C10H12AgAsF6N4 in #15; r2SCAN+rVV10; average electron effective mass 3.80 m_e
Zn2Ga2O5 in R3m; r2SCAN meta-GGA; average electron effective mass 0.23 m_e
C2H2BClF3N in #2, 1.5 GPa; r2SCAN+D3(BJ) (remark: doubtful); average electron effective mass 6.40 m_e